[r2SCAN+SOC] La4TiO4Se4 (C2/m), electrons as charge carriers (remark: The undoped crystal's own electrons and holes change the coefficient by 10 μV/K or more up to 10¹⁸ per cm³ at 600 K and up to 10¹⁹ at 900 K, and the second set's often at heavier doping and lower temperature too. Those values hang on the gap, and on giving electrons and holes the same relaxation time. r2SCAN usually makes a gap too narrow. HSE06 gives these bands a gap of 1.42 eV): thermoelectric power at 900 K and a carrier density of 1e+20 cm⁻³ = -262 μV/K, thermoelectric power at 900 K and a carrier density of 1e+21 cm⁻³ = -44 μV/K
[PET-OMat-S (machine-learned potential)] SrCd2Pt (Cmcm): arithmetic mean of the Voigt and Reuss shear moduli = 21.21 GPa, Young's modulus (Voigt–Reuss–Hill average) = 55.47 GPa, ν (Hill average) = 0.308, longitudinal sound velocity vl (polycrystalline) = 2.996 km/s, shear sound speed (polycrystalline) = 1.579 km/s, elastic Debye temperature θD = 180.3 K